First-principles data

According to HSE, Sr4SbAs3H4 [Cm] has a unit-cell volume of 562.7 Å³ and a number of atoms in the cell of 24.